When CdHfAs2 (#166) is calculated with GGA-PBEsol, the volume of the conventional unit cell (hexagonal axes, 12 atoms) is 253.7 Å³.
We ran SevenNet-0 (machine-learned potential) on Zr2SnSiO8 (I-4m2) and found that its unit-cell volume is 300.7 Å³, its number of formula units Z is 2 and its volume per atom is 12.53 Å³.
When Cu3Nb7O19 (#167) is calculated with r²SCAN+U, the volume of the unit cell (hexagonal axes, 174 atoms) is 2053 Å³.
When Pb2AcBr2F5 (C2/m) is calculated with r²SCAN+rVV10, the cell volume V is 744.4 Å³ and the number of formula units Z is 4.
When OsNi2Si (#225) is calculated with GGA-PBEsol, the volume of the conventional unit cell is 187.1 Å³ and the number of formula units Z is 4.
When CuAu-ordered InCuTe2 (#115) is calculated with GGA-PBEsol, the conventional cell volume (4 atoms) is 118.4 Å³ and the volume per atom is 29.61 Å³.
We ran GGA-PBEsol on Ga4GeAs2Se (#121) and found that its unit-cell volume (16 atoms) is 370.1 Å³.
When Sr4Ca3Ag2 (C2/m) is calculated with r²SCAN, the unit cell volume is 746.6 Å³ and the number of formula units Z is 2.
We ran r²SCAN on AlHf3N5 (#63) and found that its cell volume V (Z = 4) is 399.6 Å³ and its volume per atom is 11.10 Å³.
We ran r²SCAN on C54 titanium disilicide (#70) and found that its unit cell volume (24 atoms) is 335.0 Å³ and its volume per atom is 13.96 Å³.
When Ni2PtPd (#123) is calculated with EAM (force field), the cell volume (4 atoms) is 51.04 Å³ and the volume per atom is 12.76 Å³.
When Si2GeO6 (#21) is calculated with GGA-PBEsol, the volume of the conventional unit cell is 263.8 Å³ and the number of atoms in the cell is 18.
When Fe5BGe2 (#140) is calculated with GGA-PBEsol, the volume of the unit cell (Z = 4) is 347.7 Å³.
When L12 TaCo3 (Pm-3m) is calculated with EAM (force field), the cell volume is 49.33 Å³, the number of atoms in the cell is 4 and the volume per atom is 12.33 Å³.
We ran GGA-PBEsol on In2PSb (C2/m) and found that its unit cell volume is 190.3 Å³, its number of atoms in the cell is 8 and its volume per atom is 23.79 Å³.
We ran r²SCAN on Ca2ZrO4 (#14) and found that its volume of the unit cell (Z = 2) is 197.4 Å³ and its volume per atom is 14.10 Å³.
When InAg6Al (#123) is calculated with GGA-PBEsol, the cell volume V is 135.9 Å³ and the number of formula units Z is 1.
When potassium cyanamide (#12) is calculated with GGA-PBEsol, the unit-cell volume is 176.0 Å³ and the number of atoms in the cell is 10.
When Ta2AlGe (#71) is calculated with PET-OMAD-S (machine-learned potential), the unit cell volume is 131.3 Å³, the number of atoms in the cell is 8 and the volume per atom is 16.41 Å³.
We ran LDA on CaCuB (P-6m2) and found that its cell volume is 45.45 Å³ and its number of atoms in the cell is 3.
We ran r²SCAN on Pd5PbSb (#123) and found that its unit cell volume is 125.3 Å³ and its number of formula units Z is 1.
We ran PBEsol+U on MgZnSe2 (P-4m2) and found that its cell volume V is 96.81 Å³ and its number of formula units Z is 1.
We ran MACE-MPA-0 (machine-learned potential) on Ti3Mo4 (I4/mmm) and found that its conventional cell volume is 225.8 Å³, its number of formula units Z is 2 and its volume per atom is 16.13 Å³.
When ZrTiNi6 (R-3m) is calculated with r²SCAN, the unit cell volume (hexagonal axes) is 581.3 Å³, the number of formula units Z is 6 and the volume per atom is 12.11 Å³.
We ran r²SCAN on bismuth pyrotitanate (#9) and found that its unit-cell volume (88 atoms) is 1141 Å³.
We ran SevenNet-0 (machine-learned potential) on La2NiVO6 (#148) and found that its volume of the conventional unit cell (hexagonal axes) is 366.5 Å³ and its number of atoms in the cell is 30.
We ran r²SCAN on Rb2FeSe2 (#72) and found that its unit cell volume is 638.5 Å³ and its number of formula units Z is 4.
We ran r²SCAN on Ba2Pd3Ga (#25) and found that its unit-cell volume (Z = 1) is 158.4 Å³.
When sodium nitrite (#59) is calculated with r²SCAN, the cell volume V (8 atoms) is 105.8 Å³.
We ran r²SCAN on Mo16Ni31Sb (Fmm2) and found that its volume of the unit cell (Z = 4) is 2350 Å³.
When Hf2GaAl (#65) is calculated with MACE-MPA-0 (machine-learned potential), the unit cell volume is 147.6 Å³, the number of formula units Z is 2 and the volume per atom is 18.46 Å³.
We ran rMS-RPBEl on MgIr2In (P4/mmm) and found that its unit cell volume is 63.18 Å³, its number of atoms in the cell is 4 and its volume per atom is 15.80 Å³.